r²SCAN run on B4Co4Y (space group P4_2/nmc, tetragonal) finished: mean Bader charge (Y) = 1.78 e, mean Bader charge (Co) = 0.00 e, mean Bader charge (B) = -0.44 e
r2SCAN+rVV10 run on NPdTe (space group P2_1/c, monoclinic) finished: mean Bader charge (Pd) = -0.13 e, mean Bader charge (N) = -0.02 e, mean Bader charge (Te) = 0.15 e
r2SCAN+rVV10 run on BiIn2Sb (space group P-4m2, tetragonal) finished: mean Bader charge (In) = 0.48 e, mean Bader charge (Bi) = -0.43 e, mean Bader charge (Sb) = -0.52 e
r²SCAN run on Au2Pd3Sn2 (space group R-3m, rhombohedral) finished: mean Bader charge (Pd) = -0.33 e, mean Bader charge (Au) = -0.31 e, mean Bader charge (Sn) = 0.81 e